{"compound": "post-perovskite CaPtO₃", "system": "applied [100]–[010] shear of +2.25%", "method": "DFT (r2SCAN)", "average electron effective mass [m_0]": 1.08}
{"compound": "YMnFeGe₂", "space_group": "I4̄m2", "system": "+1.5% isotropic strain within the (001) plane", "method": "HISS", "density of electronic states g(E) within roughly 0.2 eV on either side of the Fermi level [states/eV per atom]": 0.322, "electron spin polarization in an energy window around E_F [%]": -22.84, "largest atomic spin magnetic moment [μB]": 3.792}
{"compound": "BaZnSiO₄", "space_group": "P6₃", "method": "DFT (r2SCAN)", "ordinary index of refraction n_o (E ⊥ c)": 1.741, "refractive index n_c (E ∥ c)": 1.725}
{"compound": "Rh₂O₃(II)", "system": "V_O, crystallographic site 4c, frac. coords. [0, 0.55, 0.25]", "method": "hybrid DFT (HSE06)", "trap level E_t − E_v (0/-1) [eV]": 1.57, "trap depth E_c − E_t (0/-1) [eV]": 0.97, "trap level E_t − E_v (-1/-2) [eV]": 2.13}
{"compound": "LaAgPF", "space_group": "P4/nmm", "method": "DFT (r2SCAN)", "electric field gradient V_zz at La [×10²¹ V/m²]": 6.86, "La quadrupolar asymmetry parameter η_Q": 0.00, "modulus of the lanthanum nuclear quadrupole coupling e²Qq/h [MHz]": 34.2, "highest nuclear quadrupole resonance frequency of lanthanum [MHz]": 7.32, "electric field gradient V_zz at Ag [×10²¹ V/m²]": -0.75, "Ag quadrupolar asymmetry parameter η_Q": 0.00}
{"compound": "HfZr₃In₂C₂", "space_group": "P3m1", "method": "DFT (r2SCAN)", "calculated electronic band gap E_g with SOC included [eV]": 0.00}
{"compound": "SrS₂ (112)/tetragonal GeO₂ (100) heterointerface", "method": "r2SCAN+rVV10 with HSE06 band edges", "band offset VBM(SrS₂) − VBM(GeO₂) [eV]": 3.52, "band offset CBM(SrS₂) − CBM(GeO₂) [eV]": 2.14}
{"compound": "Cr(NH₃)₄(OH)Cl₂·2H₂O", "space_group": "P1̄", "method": "r2SCAN+U+rVV10 shifted to the HSE06 gap", "refractive index n (λ → ∞)": 1.61, "ion-clamped dielectric constant": 2.58, "real refractive index (589 nm)": 1.62, "optical anisotropy Δn in the long-wavelength limit": 0.023, "birefringence Δn at 589 nm": 0.025, "V_d": 55}
{"compound": "Ni₂AuAl", "space_group": "P4/mmm", "method": "DFT (r2SCAN)", "product of resistivity and electron mean free path along the least favourable axis [×10⁻¹⁶ Ω m²]": 9.85}
{"compound": "Hf₄InGaN₂", "space_group": "Pmmn", "system": "(101) surface", "method": "DFT (r2SCAN)", "WF [eV]": 3.69}
{"compound": "MgHfIrGa", "space_group": "F4̄3m", "method": "hybrid DFT (HSE06)", "min. optical phonon freq. at Γ (imag. as negative) [cm-1]": 93.43}
{"compound": "C15 NbCo₂", "method": "HSEsol", "formation energy per atom [eV/atom]": 0.03, "experimental value": "formation enthalpy = -13.7 kcal/mol, or -0.198 eV/atom (298 K)"}
{"compound": "DyFeC2", "space_group": "Amm2", "method": "DFT (r2SCAN)", "plasma energy [eV]": 0.93, "rms Fermi velocity ⟨v_F²⟩^(1/2) [×10⁵ m/s]": 1.71, "ρλ [×10⁻¹⁶ Ω m²]": 112, "smallest intraband plasma frequency [eV]": 0.83, "ω_p,max [eV]": 0.98, "figure of merit ρλ along the optimal transport axis [×10⁻¹⁶ Ω m²]": 105}
{"compound": "PtGeS", "space_group": "Pca2₁", "system": "(100) surface, 8.8 Å thick", "method": "N12-SX", "calculated E_g [eV]": 0.52}
{"compound": "Ru₂Mo₂Si₃Ge", "space_group": "P4mm", "method": "r2SCAN+rVV10", "V/N [Å³ per atom]": 13.3}
{"compound": "CuMgInTe₃", "space_group": "Cm", "system": "(010) surface, terminated by CuMgInTe₃ over CuMgInTe₃, from the bulk band edges", "method": "r2SCAN+rVV10", "surface electron affinity (EA) [eV]": 4.04}